DFT results

| compound | symmetry | functional | result |
|---|---|---|---|
| monoclinic Ag3 In2 Sc4 | C2/m | DFT-r2SCAN | interband ε_2 at 0.5 eV 59; interband ε_2 at 0.75 eV 41; interband ε_2 at 1 eV 29; interband ε_2 at 1.25 eV 23; interband ε_2 at 1.5 eV 20; interband ε_2 at 2 eV 18 |
| orthorhombic Ge4 Sc1 Ti1 | Amm2 | DFT-r2SCAN | interband ε_2 at 0.5 eV 63; interband ε_2 at 0.75 eV 36; interband ε_2 at 1 eV 45; interband ε_2 at 1.25 eV 35; interband ε_2 at 1.5 eV 30; interband ε_2 at 2 eV 24 |
| monoclinic Ir1 Pt5 Zn6 | P2/m | DFT-r2SCAN | interband ε_2 at 3 eV 11; interband ε_2 at 5 eV 6.3 |
| tetragonal Hf2 O1 Zr2 | P4/mmm | DFT-r2SCAN | interband ε_2 at 0.5 eV 24; interband ε_2 at 0.75 eV 35; interband ε_2 at 1 eV 33; interband ε_2 at 1.25 eV 28; interband ε_2 at 1.5 eV 24; interband ε_2 at 2 eV 29 |